DFT results

* GeZrN2 (space group P-6m2): PET-OMat-S (machine-learned potential) cell volume 51.56 Å³, number of atoms in the cell 4, volume per atom 12.89 Å³
* orthorhombic Sr₃Pd₆Sn₃AsP₂ (space group Fmm2, no. 42): r2SCAN meta-GGA volume of the conventional unit cell 1265 Å³, number of atoms in the cell 60
* orthorhombic PdPt₄Ag₃ (space group Amm2, no. 38): EAM (force field) unit-cell volume (16 atoms) 244.4 Å³, volume per atom 15.28 Å³
* tetragonal YRu₄Pb₆ (space group I4̄2m, no. 121): r2SCAN meta-GGA unit cell volume 500.8 Å³, number of formula units Z 2
* monoclinic Sn₄Pt₄S₈Te₃Se₅ (space group Cm, no. 8): PBE+D3(BJ) volume of the conventional unit cell 1057 Å³, number of formula units Z 2
* CoSi (space group Pnma): CHGNet 0.3.0 (machine-learned potential) conventional cell volume 92.33 Å³, number of formula units Z 4
* orthorhombic PbFeCO₄ (space group Cmce, no. 64): PBE+U cell volume 753.8 Å³, number of atoms in the cell 56
* monoclinic CdZnAl₃InO₈ (space group Cm, no. 8): HSE06 hybrid DFT cell volume V (28 atoms) 303.8 Å³